hexagonal Os3Ta in P63/mmc, (20-21)-oriented surface
functional: r2SCAN
surface energy γ: 2.99 J/m2

triclinic F6SrV in P-1
functional: r2SCAN+U
theoretical minimum direct energy gap: 1.42 eV

non-crystalline 56.4SiO2·21.8Y2O3·15.4MgO·6.4La2O3
functional: HSE06
remark: a learned potential made the glass
theoretical band gap including tail states: 5.627 eV

BaSr2GeO in P4/mmm
functional: r2SCAN+rVV10
interband imaginary permittivity ε″ at 0.5 eV: 9.8
interband imaginary permittivity ε″ at 0.75 eV: 9.1
interband imaginary permittivity ε″ at 1 eV: 8.9
interband imaginary permittivity ε″ at 1.25 eV: 8.9
interband imaginary permittivity ε″ at 1.5 eV: 9.6
interband imaginary permittivity ε″ at 2 eV: 9.8

trigonal CaPa2S6 in P-31m
functional: r2SCAN+rVV10
ΔE_hull: 58 meV atom⁻¹
atomization energy per atom: 5.70 eV/atom
theoretical density: 4.76 g/cc
SOC-corrected formation energy: -1.893 eV/atom

lautite (AsCuS), conduction electrons
functional: HSE06 + SOC
S (900 K, doping 1e+18 cm⁻³): -188 uV/K
S (900 K, doping 1e+19 cm⁻³): -408 uV/K
S (900 K, doping 1e+20 cm⁻³): -264 uV/K
S (900 K, doping 1e+21 cm⁻³): -92 uV/K

rhombohedral Ir4MoTi3 in R-3m
functional: r2SCAN
theoretical density: 13.89 g/cc
mean nearest-neighbor separation: 2.568 Å
unit cell dimension a: 4.341 Å
cell length c: 22.16 Å
avg. 1NN shell distance (Ir site): 2.793 Å

ErRh4B4 in I41/acd
functional: r2SCAN
formation energy: -0.64 eV/atom

monoclinic Ag2O9Ti4 in C2/m, F at the O position (F_O), lattice site 4i, frac. coords [0.48, 0, 0.14]
functional: r2SCAN with HSE06 band edges
remark: further charges may be stable
PL band width W(300 K) for hole capture by the 0 state: 0.59 eV

trigonal aluminum vanadate (AlVO4) in P3121
functional: r2SCAN+D4
volume: 14.9 Å³/atom

tetragonal AlNi6Pd in P4/mmm
functional: r2SCAN
Vzz at the Pd nucleus: -1.87 ×10²¹ V/m²
Pd quadrupolar asymmetry parameter ηQ: 0.00
abs(CQ) for Pd: 29.8 MHz
highest nuclear quadrupole resonance frequency of palladium: 8.95 MHz
Vzz at the Al nucleus: -0.33 ×10²¹ V/m²
Al quadrupolar asymmetry parameter ηQ: 0.00

monoclinic CdInNaS3 in Cm
functional: r2SCAN
conduction-band effective mass: 0.24 m₀

CoGeTe3 in R-3
functional: r2SCAN+rVV10
splitting of the top two valence bands: 0.05 eV

monoclinic BaBeO4Si in Cm, hole transport
functional: r2SCAN + SOC
S (600 K, doping 1e+18 cm⁻³): 765 uV/K
S (600 K, doping 1e+19 cm⁻³): 566 uV/K
S (600 K, doping 1e+20 cm⁻³): 369 uV/K
S (600 K, doping 1e+21 cm⁻³): 178 uV/K

rhombohedral Au2PdZn2 in R-3m, 4.5 GPa
functional: r2SCAN
unit cell dimension a: 4.280 Å
cell length c: 14.18 Å
theoretical density: 13.97 g/cc
mean nearest-neighbor separation: 2.603 Å
shortest Au nearest-neighbour distance: 2.594 Å
longest Au bond length in the first coordination shell: 3.237 Å

rhombohedral CaF4Sr in R-3m, O at the F position (O_F), Wyckoff position 6c at (0, 0, 0.38), growth conditions giving the defect its lowest formation energy
functional: r2SCAN with HSE06 band edges
formation energy with the Fermi level at midgap: 1.21 eV